We ran r²SCAN+rVV10 with HSE06 band edges on Nb on W's site in W2SeS3 (Pm) (site 1a at 0 0 0, in the growth that favours it most) and found that its defect formation energy with EF halfway between the VBM and CBM is -0.35 eV.